Hg₃Au₂Sc₃ in P-62m / DFT (r2SCAN) / energy above hull: 0.0 meV/atom / cohesive energy: 3.13 eV/atom / states at Fermi level: 0.70 per eV per atom / unenhanced Sommerfeld coefficient: 13.28 mJ/(mol K²) / density: 11.38 g/cm³ / formation energy with spin-orbit coupling: -0.656 eV/atom
Sc4RuCo in I422 / PBEsol+DMFT / electronic heat capacity coefficient γ: 16.182 mJ/(mol K²)
Gd₃SiI₃ in I4₁32 / r2SCAN+rVV10 / energy above hull: 0.0 meV/atom / cohesive energy: 4.46 eV/atom / states at Fermi level: 0.35 per eV per atom / unenhanced Sommerfeld coefficient: 5.81 mJ/(mol K²) / density: 6.58 g/cm³ / formation energy with spin-orbit coupling: -1.302 eV/atom
Ca2PdCu4Ge3 in P-4m2 / DFT (r2SCAN) / energy above hull: 73 meV/atom / cohesive energy: 3.93 eV/atom / states at Fermi level: 0.38 per eV per atom / unenhanced Sommerfeld coefficient: 8.9 mJ/(mol K²) / density: 6.37 g/cm³
TaCo₂Si₂ in I4/mmm / PBEsol+DMFT / electronic heat capacity coefficient γ: 5.945 mJ/(mol K²)
Co2In3 in P-3m1 / PBEsol+DMFT / electronic heat capacity coefficient γ: 21.850 mJ/(mol K²)
BaCu2(AsO4)2 in P21/c / DFT (r2SCAN) / isochoric heat capacity (50 K): 53 J/(mol K) / isochoric heat capacity (100 K): 117 J/(mol K) / isochoric heat capacity (200 K): 199 J/(mol K) / isochoric heat capacity (298 K): 244 J/(mol K) / isochoric heat capacity (600 K): 298 J/(mol K) / isochoric heat capacity (1000 K): 313 J/(mol K)
Ga₃Ni₂Ca in Cmcm / DFT (r2SCAN) / energy above hull: 0.0 meV/atom / cohesive energy: 3.83 eV/atom / states at Fermi level: 0.48 per eV per atom / unenhanced Sommerfeld coefficient: 6.84 mJ/(mol K²) / density: 6.28 g/cm³